Li₂LaLuSn₂ in P3̄m1 was studied in DFT (r2SCAN), where its conventional cell volume (Z = 1) equals 146.5 Å³ and its volume per atom equals 24.42 Å³. K₅AuI₂Br₂ in Cm was studied in DFT (r2SCAN), where its unit cell volume equals 793.7 Å³ and its number of formula units Z equals 2. MgTiTe₂ in P6₃/mmc was studied in DFT-PBEsol, where its unit cell volume equals 185.5 Å³, its number of atoms in the cell equals 8 and its volume per atom equals 23.19 Å³. Cd₂SSe in P3m1 was studied in Stillinger-Weber (force field), where its volume of the unit cell equals 104.9 Å³, its number of formula units Z equals 1 and its volume per atom equals 26.23 Å³. Sr₃NPo in Pm3̄m was studied in r2SCAN+rVV10, where its volume of the conventional unit cell (Z = 1) equals 143.4 Å³. Within DFT-PBEsol, LuFeSi in Cmcm is found to have a unit-cell volume of 186.7 Å³, a number of formula units Z of 4 and a volume per atom of 15.56 Å³. V₁₂Cr in R3̄m was studied in DFT (r2SCAN), where its cell volume (hexagonal axes) equals 532.7 Å³, its number of formula units Z equals 3 and its volume per atom equals 13.66 Å³. Within DFT (LDA), CaAlSiH in P3m1 is found to have a unit cell volume of 64.80 Å³, a number of atoms in the cell of 4 and a volume per atom of 16.20 Å³. Within DFT-PBE, AlBSb₂ in R3m is found to have a conventional cell volume (hexagonal axes) of 294.8 Å³ and a number of atoms in the cell of 12. ZrTi₂PdSi₄ in Pm was studied in revPBE, where its volume of the unit cell (Z = 1) equals 130.1 Å³. AsSe2 in P-3m1 was studied in AM05, where its unit cell volume (Z = 1) equals 63.71 Å³. Within PET-MAD-S 1.6 (machine-learned potential), Li₂RaSiS₄ in I4̄2m is found to have a volume of the conventional unit cell of 374.1 Å³ and a number of formula units Z of 2. TaV₂B₆ in R3̄m was studied in DFT (r2SCAN), where its cell volume V (hexagonal axes, Z = 3) equals 223.9 Å³. Within DFT (LDA), Nb₃V₃Sn₂ in R32 is found to have a volume of the conventional unit cell (hexagonal axes, 24 atoms) of 387.9 Å³. zinc-blende InSb in F4̄3m was studied in DFT-PBE, where its cell volume equals 292.4 Å³ and its number of formula units Z equals 4. Within PET-OMat-S+D3(BJ) (machine-learned potential), LiTlBr₄ in C2/m is found to have a unit-cell volume of 337.3 Å³ and a number of formula units Z of 2. Mn₂Co₃Si in P3̄m1 was studied in DFT (r2SCAN), where its volume of the unit cell equals 66.42 Å³ and its number of formula units Z equals 1. Within PET-OMAD-S (machine-learned potential), W2VB4 in Immm is found to have a conventional cell volume (Z = 2) of 129.1 Å³ and a volume per atom of 9.223 Å³. ErAu in Pm-3m was studied in DFT (r2SCAN), where its unit cell volume equals 44.26 Å³, its number of formula units Z equals 1 and its volume per atom equals 22.13 Å³. Within optB88-vdW, WMoN in I4₁md is found to have a unit-cell volume of 146.6 Å³ and a number of atoms in the cell of 12. Within DFT (r2SCAN), L12 MgAg₃ is found to have a unit cell volume (Z = 1) of 69.84 Å³. VTi3C4 in Cmmm was studied in DFT (r2SCAN), where its unit cell volume equals 156.6 Å³, its number of atoms in the cell equals 16 and its volume per atom equals 9.787 Å³. Within DFT (r2SCAN), Zr₄MoGa in P4/mcc is found to have a conventional cell volume of 248.1 Å³ and a number of formula units Z of 2. Within DFT (LDA), Ta₂VN₃ in P6̄m2 is found to have a volume of the conventional unit cell (Z = 1) of 58.64 Å³. CdZnTe2 in Cm was studied in PET-OMat-S (machine-learned potential), where its volume of the unit cell equals 524.5 Å³ and its number of atoms in the cell equals 16. Ni₂AgIn₂ in P3̄m1 was studied in PET-OMat-S (machine-learned potential), where its cell volume V equals 175.6 Å³, its number of atoms in the cell equals 10 and its volume per atom equals 17.56 Å³. Hf₂ZrS₆ in P3̄m1 was studied in PET-OMAD-S+D3(BJ) (machine-learned potential), where its cell volume V equals 182.8 Å³, its number of atoms in the cell equals 9 and its volume per atom equals 20.31 Å³. Within hybrid DFT (HSE06), YIn₂Ga₂N₅ in Imm2 is found to have a unit-cell volume of 283.9 Å³, a number of atoms in the cell of 20 and a volume per atom of 14.20 Å³. Ga₂Al₃N₄P in I4̄m2 was studied in PET-OMAD-S (machine-learned potential), where its unit-cell volume (20 atoms) equals 244.4 Å³. TiSiO₄ in F4̄3m was studied in DFT (r2SCAN), where its unit-cell volume equals 492.5 Å³ and its number of formula units Z equals 4. La4Au3Ag in Pmm2 was studied in SevenNet-0 (machine-learned potential), where its volume of the unit cell equals 227.3 Å³, its number of atoms in the cell equals 8 and its volume per atom equals 28.41 Å³. Within DFT-PBEsol, BeZn₄Se₃Te₂ in Imm2 is found to have a volume of the conventional unit cell (20 atoms) of 466.9 Å³.